{"formula": "TiNb₂CN₂", "sg": "Cm", "xc": "DFT-PBEsol", "mean bond length between the Nb site and its 6 nearest neighbours [Å]": 2.207}